Calculated properties

[r²SCAN] Sc6AsO12(21-34) slab [R-3], terminated by ScO3 over Sc4AsO6: surface energy σ = 0.96 J/m2